Calculated properties

When the point defect Ru_Mn in Heusler Co2MnSi (Fm-3m) (1 in 8) is calculated with DFT (PBEsol), the DOS near E_F (about ±0.4 eV) is 0.504 states/eV per atom, the spin polarization ratio near the Fermi energy is 18.16 %, the total spin moment per cell is 39.53 μ_B and the maximum spin magnetic moment on a single atom is 2.943 μ_B.

When the point defect V_Se× (site 2 of 3) in TaHf2Se3Te3 (P3m1) (36-atom cell) is calculated with r²SCAN+D3(BJ)-ATM, the DOS near E_F (about ±0.4 eV) is 0.432 states/eV per atom.

We ran DFT (PBEsol) on Ta4Zr2TiHfGe4 (P4mm) (+2% uniaxial strain along [100]) and found that its DOS near E_F (about ±0.4 eV) is 0.532 states/eV per atom, its energy relative to the unstrained structure is 1.333 meV atom⁻¹ and its uniaxial stress σ (positive in tension) is 1.122 GPa.

When Lu6P3As2Bi (C2/m) is calculated with r2SCAN meta-GGA, the DOS near E_F (about ±0.4 eV) is 0.111 states/eV per atom.

We ran optB88-vdW on a neutral W vacancy (next to 2 Mo and 6 W) in W7Mo (Im-3m) (32-atom cell) and found that its DOS near E_F (about ±0.4 eV) is 0.508 states/eV per atom.

When intermetallic In5Sn3 (P4/mmm) is calculated with GAM, the DOS near E_F (about ±0.4 eV) is 0.481 states/eV per atom.

We ran vdW-DF-cx on yttrium nickel silicide (YNi4Si6) (I-42m) and found that its DOS near E_F (about ±0.4 eV) is 0.404 states/eV per atom.

We ran r²SCAN+D3(BJ) on molybdenum zirconium vanadium selenide (MoZrV2Se8) (P2/m) (at 1 GPa) and found that its DOS near E_F (about ±0.4 eV) is 0.527 states/eV per atom, its spin polarization ratio near the Fermi energy is 56.14 % and its maximum spin magnetic moment on a single atom is 1.409 μ_B.